Simulation summary

| Compound | Case | Method | Remark | Change in the conduction-band Schottky barrier with dopant segregation (doped − undoped) [eV] |
|---|---|---|---|---|
| As in place of Ge or Si at the interface of Ti5Si3(0001) on Si0.5Ge0.5(111) | 1.88×10¹⁴ per cm² | r2SCAN | another sort of site lies lower; an idealized interface; this method failed its lab check | -0.01 |
| C49-TiSi2(010) contact to Si(001) with interstitial hydrogen at the interface | sheet concentration of 1.69×10¹⁴ atoms/cm² | HSE06 | another sort of site lies lower; an idealized interface; the same calculation in r2SCAN failed its lab check | 0.05 |
| P in place of Ge at the interface of NiGe(010) on Ge(001) | 1.55×10¹⁴ per cm² | r2SCAN | the Fermi level reaches a band edge; a lone dopant may differ; an idealized interface; this method failed its lab check | -0.02 |